r2SCAN meta-GGA gives HfCrMn (Imma) a Hf 5d projected DOS at the Fermi level (states/eV per Hf atom) of 0.77, a Cr 3d projected DOS at the Fermi level (states/eV per Cr atom) of 0.66 and a Mn 3d projected DOS at the Fermi level (states/eV per Mn atom) of 0.62. r2SCAN meta-GGA gives a disordered solid solution of Cu3V1.5P0.5O8 (P-1, no. 2) a ΔHf of -1.70 eV atom⁻¹. r2SCAN meta-GGA predicts that As4 Hf1 Sc1 Y2 (P2/m, no. 10) has a DOS at the Fermi level of 0.21 per eV per atom. r2SCAN meta-GGA predicts that Rh2 Sn1 (Pnma, no. 62) has a log-log slope of magnetic moment versus volume of 3.09 and a bulk modulus of 197 GPa. r2SCAN meta-GGA gives 119Sn Mössbauer spectroscopy of wurtz-kesterite Li2CoSnS4 an isomer shift at Sn nuclei (CaSnO3 or SnO2 standard) of 1.38 mm/s, a tin quadrupole splitting Δ of 0.06 mm/s, a principal EFG component Vzz at the Sn site of -0.74 ×10²¹ V/m² and an electric field gradient asymmetry η at the tin nucleus of 0.20. r²SCAN+rVV10 predicts that C3 O1 S4 Sc8 (R-3m, no. 166) has a V/N of 14.8 Å³ per atom. r2SCAN meta-GGA gives Nb2 V3 W6 (C2/m, no. 12) a D_calc of 14 g/cm^3. r²SCAN+rVV10 gives the Pd(111)–Y2SiO5(−111) interface (remark: this method failed a lab check: a work of adhesion's change between two substrates) a work of separation of 1.20 J/m^2, an adhesion energy Wad (capped at twice the metal's surface energy) of 1.20 J/m^2 and an angle of contact of 112 degrees. HSE06 hybrid DFT gives Cl6 Fe1 Li1 Rb2 (Fm-3m, no. 225) a theoretical direct band gap of 2.92 eV. r2SCAN meta-GGA gives InBrF2 (C2221) a V/N of 18.5 Å³ per atom. DFT-LDA gives rutile-type IrO2 (+1% strain applied along the [110] axis) a density of states N(E) averaged over approximately EF ± 0.2 eV of 0.474 states/eV per atom, a strain energy of 1.467 meV/atom and an axial stress under uniaxial loading (tensile positive) of 4.774 GPa. r2SCAN meta-GGA gives Ag2 Pt1 (P-3m1, no. 164) a principal EFG component Vzz at the Ag site of -3.41 ×10²¹ V/m² and an electric field gradient asymmetry η at the silver nucleus of 0.00. r2SCAN meta-GGA predicts that Ni2 Sc2 Sn1 (Immm, no. 71) has a principal EFG component Vzz at the Sc site of 1.34 ×10²¹ V/m², an electric field gradient asymmetry η at the scandium nucleus of 0.30, an absolute value of eQV_zz/h at the scandium nucleus of 7.14 MHz, a highest pure quadrupole resonance frequency of scandium of 1.52 MHz, a principal EFG component Vzz at the Ni site of 6.24 ×10²¹ V/m² and an electric field gradient asymmetry η at the nickel nucleus of 0.61. mTASK predicts that La_In^0 in In1 La1 Rh1 (P31m, no. 157) (27-atom host supercell) has a density of states N(E) averaged over approximately EF ± 0.4 eV of 0.616 states/eV per atom. r²SCAN with HSE06 band edges gives Ti_Ta in Ga1 O6 Sr2 Ta1 (I4/m, no. 87) an ε(0/-1) − Ev of 0.90 eV, an Ec − ε(0/-1) of 4.76 eV, an ε(-1/-2) − Ev of 5.04 eV and an Ec − ε(-1/-2) of 0.62 eV. r2SCAN meta-GGA gives Ba2TlTaO6 (Fm-3m) (remark: without LO-TO splitting) a highest phonon wavenumber at q = 0 (without LO–TO splitting) of 807 cm⁻¹. r2SCAN meta-GGA predicts that Mn1 N1 Ni2 Zn1 (P4/mmm, no. 123) has a stiffness matrix element C11 of 310 GPa, a stiffness matrix element C12 of 127 GPa, a stiffness matrix element C13 of 97.2 GPa, a stiffness matrix element C33 of 378 GPa, a stiffness matrix element C44 of 55.2 GPa and a stiffness matrix element C66 of 63.7 GPa. r2SCAN meta-GGA predicts that V_O^0 in black dioptase (CuSiO3) (Wyckoff site 18f, x = 0.02, y = 0.72, z = 0.43, O-rich chemical potential) has a ΔEf without atomic relaxation of 5.07 eV and a change in net magnetisation of 0.0 μ_B. HSE06 hybrid DFT predicts that At6 Cs2 Li1 Yb1 (Fm-3m, no. 225) has a theoretical direct band gap of 0.48 eV. HSE06+SOC predicts that the junction between In0.5625Ga0.4375As0.125P0.875 and GaAs (substrate: GaAs(001)) has an electron barrier from In0.5625Ga0.4375As0.125P0.875 into GaAs of -0.052 eV, a hole barrier from In0.5625Ga0.4375As0.125P0.875 into GaAs of -0.318 eV, a theoretical band gap Eg of In0.5625Ga0.4375As0.125P0.875 of 1.674 eV and a theoretical band gap Eg of GaAs of 1.304 eV. r²SCAN shifted to the HSE06 gap predicts that Au1 F6 Pt1 (P-1, no. 2) has a n (λ = 589 nm, E nearly ⊥ bc) of 1.89, a principal refractive index at 589 nm (13° from b) of 2.21 and a n at 589 nm along the indicatrix axis 14° from the crystallographic c axis of 2.24. r²SCAN+SOC gives electrons in Rb2As3 (Fmmm) (remark: The undoped crystal's own electrons and holes change the coefficient by 10 μV/K or more up to 10¹⁸ per cm³ at 600 K and up to 10¹⁹ at 900 K, and the second set's often at heavier doping and lower temperature too. Those values, of which some even have their sign reversed, hang on the gap, and on giving electrons and holes the same relaxation time. r2SCAN usually makes a gap too narrow. HSE06 gives these bands a gap of 0.93 eV) a thermoelectric power (TEP) at 600 K with doping of 1e+18 per cubic centimetre of -596 μV K⁻¹, a thermoelectric power (TEP) at 600 K with doping of 1e+19 per cubic centimetre of -459 μV K⁻¹, a thermoelectric power (TEP) at 600 K with doping of 1e+20 per cubic centimetre of -272 μV K⁻¹ and a thermoelectric power (TEP) at 600 K with doping of 1e+21 per cubic centimetre of -126 μV K⁻¹. r²SCAN+rVV10 shifted to the HSE06 gap gives Ag1 Cl6 Rb1 Sb1 (P312, no. 149) a zero-frequency electronic refractive index of 1.91, an ε∞ of 3.65, an index of refraction n for 589 nm light of 1.93, a static electronic birefringence of 0.014, a birefringence at 589 nm of 0.118 and a direct absorption onset at α = 1 μm⁻¹ of 0.99 eV. DFT (PBEsol) gives Ag1 Ba1 Hf1 Na1 S4 (I-4, no. 82) a me* of 1.03 mₑ.